Simulation summary

At the r2SCAN level, monoclinic HfZr3N in #8 (remark: metallic, and in good metals electrons carry most of the heat) shows a bulk/shear modulus ratio of 2.11, a compressional wave velocity of 5.09 km s⁻¹, a transverse elastic wave velocity vt of 2.74 km s⁻¹, a Debye sound velocity vD of 3.06 km s⁻¹, a ΘD of 340 K and a minimum lattice thermal conductivity κ_min of 0.82 W/m·K.
At the r2SCAN+rVV10 level, orthorhombic GeSeS(110) surface in #24 shows a surface energy per unit area of 0.53 J/m².
At the r2SCAN level, tetragonal Ba2Au4GaSi3 in #115 shows a ΔEf of -0.51 eV/atom.
At the MVS level, D022 vanadium trialuminide (-1% (110) biaxial strain) shows a theoretical band-gap energy of 0.00 eV.
According to r2SCAN, the 119Sn nuclear gamma resonance (NGR) spectrum of rhombohedral LiSnS2 in #166 has an isomer shift at Sn nuclei (CaSnO3 or SnO2 standard) of 2.77 mm/s, a quadrupolar splitting for Sn of -0.06 mm/s, a main component Vzz of the EFG tensor at Sn of 0.76 ×10²¹ V/m² and a ηQ(Sn) of 0.00.
At the r2SCAN+U level, monoclinic Ca2HfWO6 in #14 shows an abs(CQ) for Hf of 1061 MHz, a highest NQR transition frequency for Hf of 220 MHz, a main component Vzz of the EFG tensor at W of -23.3 ×10²¹ V/m² and a ηQ(W) of 0.21.
According to r2SCAN+rVV10, monoclinic Na2SrThS4 in #10 has a main component Vzz of the EFG tensor at Sr of 3.27 ×10²¹ V/m², a ηQ(Sr) of 0.37, an abs(CQ) for Sr of 24.1 MHz, a highest NQR transition frequency for Sr of 3.97 MHz, a main component Vzz of the EFG tensor at Th of 18.3 ×10²¹ V/m² and a ηQ(Th) of 0.91.
According to r2SCAN+U+rVV10, trigonal NiNpCl6 in #162 has an energy above the convex hull of 64 meV per atom and a crystal density of 3.96 g/cm3.
At the HSE06+SOC level, hole-type charge carriers in rhombohedral Ba4ZrTi3O12 in #166 shows a thermoelectric power at room temperature and a carrier density of 1e+18 cm⁻³ of 639 μV K⁻¹, a thermoelectric power at room temperature and a carrier density of 1e+19 cm⁻³ of 441 μV K⁻¹, a thermoelectric power at room temperature and a carrier density of 1e+20 cm⁻³ of 246 μV K⁻¹ and a thermoelectric power at room temperature and a carrier density of 1e+21 cm⁻³ of 90 μV K⁻¹.
According to r2SCAN, Sr(BF4)3 in P63/m has a Sr 4d partial density of states at the Fermi level per eV per Sr atom of 0.008, a B 2p partial density of states at the Fermi level per eV per B atom of 0.003 and a F 2p partial density of states at the Fermi level per eV per F atom of 0.94.
At the r2SCAN level, orthorhombic Ba2HfIrO6 in #65 shows a theoretical band-gap energy of 0.09 eV.
According to r2SCAN, rhombohedral Fe7Ge4 in #166 (remark: the magnetic order is undecided) has a largest local moment of 2.99 μ_B, a μ_0M_s of 0.00 T, an unsigned degree of spin polarisation at EF of 0.00 % and a lowest energy among non-FM spin configurations, referenced to FM of -10 meV per magnetic atom.
According to r2SCAN, Ti6CoIn2 in P-62m has a D(EF) of 1.12 per eV per atom.
According to r2SCAN+U+rVV10, monoclinic TlWOCl4 in #12 has an average electron effective mass of 1.60 m_0.
At the PBEsol level, rhombohedral SrPdCuZn in #160 shows a bulk modulus of 57 GPa.
According to r2SCAN+rVV10, 1T-zirconium ditelluride in #164 has a theoretical Eg (with SOC) of 0.00 eV.